Calculated properties

MgMoO4·H2O (P-1, #2), F on the O site, site 2i at 0.14 0.63 0.83 by r2SCAN with HSE06 band edges -> (+/0) defect level above the top of the valence band 4.00 eV, donor ionization energy (+/0) 1.70 eV
CaMn3O6 (P2_1/c, #14) by r2SCAN+U -> manganese 3d occupation number per atom 4.9, normalized first moment of the occupied Mn 3d projected density of states about the VBM -4.20 eV, oxygen 2p occupation number per atom 5.1, normalized first moment of the occupied O 2p projected density of states about the VBM -3.79 eV
calcium cyanamide (CaCN2) (R-3m, #166), electrons in the conduction band by HSE06 + SOC -> Seebeck coefficient S at T = 600 K and doping concentration 1e+18 cm⁻³ -522 μV K⁻¹, Seebeck coefficient S at T = 600 K and doping concentration 1e+19 cm⁻³ -326 μV K⁻¹, Seebeck coefficient S at T = 600 K and doping concentration 1e+20 cm⁻³ -146 μV K⁻¹, Seebeck coefficient S at T = 600 K and doping concentration 1e+21 cm⁻³ -68 μV K⁻¹
Li6Nb2O7 (P-1, #2) by DFT-r2SCAN -> elastic stiffness constant C11 212 GPa, elastic stiffness constant C12 62.5 GPa, elastic stiffness constant C13 37.7 GPa, elastic stiffness constant C22 254 GPa, elastic stiffness constant C23 42.4 GPa, elastic stiffness constant C33 216 GPa
Cs3Ac2NpTe6 (C2/m, #12) by DFT-HSE06 -> computed minimum direct band gap 2.37 eV
orthorhombic Pt3Ge2(100) on top of tetragonal TaO2(100) by r2SCAN+rVV10 -> ideal work of separation 1.64 J/m², closest atomic contact across the interface 2.27 Å, contact potential difference V_CPD 0.61 eV
BaCa2Ag3O6 (C2/m, #12) by DFT (LDA) -> density of states within about 0.4 eV of the Fermi energy 0.177 states/eV per atom
Ag2SnSe3 (Cmc2_1, #36), -3% biaxial strain in the (001) plane by DFT-r2SCAN -> V/N 27 Å3/atom
Ti2NiAl (I4/mmm, #139) by DFT-r2SCAN -> interband imaginary permittivity ε″ at 0.5 eV 64, interband imaginary permittivity ε″ at 0.75 eV 42, interband imaginary permittivity ε″ at 1 eV 38, interband imaginary permittivity ε″ at 1.25 eV 36, interband imaginary permittivity ε″ at 1.5 eV 25, interband imaginary permittivity ε″ at 2 eV 18
BaNd2NiO5 (Immm, #71) by r2SCAN+U (remark: 4f levels left out) -> computed energy gap 2.6 eV
Na2Mn2(C2O4)3·2H2O (P2_1/c, #14) by r2SCAN+U+rVV10 -> hull distance 83 meV per atom, mass density 2.36 g cm⁻³
La2Au3Al4Si2 (Cmmm, #65) by DFT-r2SCAN -> mean Bader basin volume V_Bader of La 22.1 Å^3, mean Bader basin volume V_Bader of Au 34.2 Å^3, mean Bader basin volume V_Bader of Al 8.4 Å^3, mean Bader basin volume V_Bader of Si 21.5 Å^3
Ra3In2Bi4 (C2/m, #12) by r2SCAN+rVV10 -> indium 5s occupation number per atom 1.3, occupied In 5s band centre relative to EF -5.35 eV, indium 5p occupation number per atom 1.9, bismuth 6s occupation number per atom 1.8, occupied Bi 6s band centre relative to EF -10.49 eV, bismuth 6p occupation number per atom 4.1
Ga0.0625In0.9375As/Al0.4375In0.5625As heterojunction, pseudomorphic on GaSb(001) by HSE06 + SOC -> band offset CBM(In0.5625Al0.4375As) − CBM(In0.9375Ga0.0625As) 0.548 eV, band offset VBM(In0.9375Ga0.0625As) − VBM(In0.5625Al0.4375As) 0.0982 eV, computed Eg(In0.9375Ga0.0625As) 0.241 eV, computed Eg(In0.5625Al0.4375As) 0.887 eV
RbAsS3 (P21) by r2SCAN+rVV10 shifted to the HSE06 gap -> long-wavelength limit of the optical refractive index n∞ 2.30, electronic dielectric constant 5.28, refractive index at 589 nm 2.48, birefringence in the long-wavelength limit 0.298, Δn(589 nm) 0.425, photon energy at which the direct absorption coefficient reaches 1 μm⁻¹ 2.76 eV
Hf3SiC (Pm-3m, #221) by DFT-HSE06 -> lowest ω_opt(Γ) (< 0 if imaginary) -80.37 1/cm
GaAlSeS, 2D sheet, two layers, turned 180°, Se over Se by rVV10 -> bilayer binding energy 0.297 J/m²
SrAgSn4 (P21/m) by DFT-r2SCAN -> mean Bader charge on strontium atoms 1.38 e, mean Bader charge on silver atoms -0.44 e, mean Bader charge on tin atoms -0.23 e
cubic CeO2(111)/antifluorite Li2O(111) heterojunction by r2SCAN+rVV10 with HSE06 band edges -> band offset VBM(CeO2) − VBM(Li2O) -1.79 eV, band offset CBM(CeO2) − CBM(Li2O) -4.98 eV
Pb2Zn3(PO4)2(TeO3)2 (P2_1/c, #14) by DFT-r2SCAN -> phosphorus 3p occupation number per atom 1.0, normalized first moment of the occupied P 3p projected density of states about the VBM -5.29 eV, tellurium 5s occupation number per atom 1.4, normalized first moment of the occupied Te 5s projected density of states about the VBM -8.23 eV, tellurium 5p occupation number per atom 1.9, normalized first moment of the occupied Te 5p projected density of states about the VBM -4.29 eV
NaBa3TaS6 (R-3c, #167), at 600 K by r2SCAN+rVV10 -> a-axis lattice thermal conductivity 0.95 W/(m K), κL,b 0.95 W/(m K), κL along c 0.94 W/(m K)
Cd8S7Se (Pmm2), neutral Cd vacancy (site 5 of 6), 32-atom cell, from the pure elements by DFT-r2SCAN -> defect formation energy 4.2 eV
Be3Mn4Ge3O12S (P-43n), at 300 K by r2SCAN+U -> κph 10 W/(m K), kL (no isotope scattering) 10 W/(m K), lattice thermal conductivity at a grain size of 100 nm 4.4 W/(m K), lattice thermal diffusivity 4.7 mm²/s, constant-volume heat capacity 2.20 MJ/(m³ K), mode-heat-capacity-weighted average anharmonic linewidth as a percentage of frequency 1.1
BaRhPt2Ga4 (R-3m, #166) by DFT-r2SCAN -> V/N 19 Å3/atom
CoAl3O6 (R3) by DFT-r2SCAN -> total magnetic moment per atom 0.0 μ_B/atom
cesium tetrachlorocobaltate (Cs2CoCl4) (Pnma, #62) by r2SCAN+U+rVV10 -> computed minimum direct band gap 3.70 eV
CuPt-ordered Ga2AsP (R3m), P on Ga's site, site 3a at 0 0 0 by r2SCAN with HSE06 band edges -> zero-phonon line for electron capture in charge state +2 1.00 eV, lattice reorganization energy λ (e⁻ capture, initial q = +2) 0.28 eV, average phonon energy ⟨ħω⟩ for electron trapping at a defect of charge +2 26 meV, S (Huang–Rhys, lower bound) for e⁻ capture at q = +2 10.7, classical nonradiative multiphonon (NMP) barrier for electron capture in charge state +2 0.48 eV, luminescence band maximum for radiative capture of an electron by the defect with charge +2 0.73 eV
VNi2Zn (Cmmm, #65) by DFT-PBEsol -> computed energy gap 0.0 eV
C13H13N3O2 (P21) by r2SCAN+rVV10 -> computed energy gap 2.1 eV
bcc Li(100)/β-CdUO4(010) by r2SCAN+rVV10 with HSE06 band edges (remark: this method failed a lab check: a barrier's change between two metals on one substrate) -> φBn 0.722 eV, φBp 2.78 eV
ZrNiBi (F-43m, #216) by PBEsol + SOC -> ΔSC 0.31 meV, relative spread of the superconducting gap 38 %, superconducting London penetration depth 62 nm, ξ 180 nm, electronic heat capacity coefficient renormalised by electron-phonon coupling 7.4 mJ/(K² mol of formula units), N(EF) for both spins 0.65 per eV per atom
Ta8Pt (Fmmm) by DFT-r2SCAN -> hyperbolic window width 0.00 eV, mean ε2 over 800–2500 nm (interband only, no Drude term) 60